Calculations on Ba4YMg5 (P4/mmm) with DFT-r2SCAN yield a bulk modulus B of 20.0 GPa.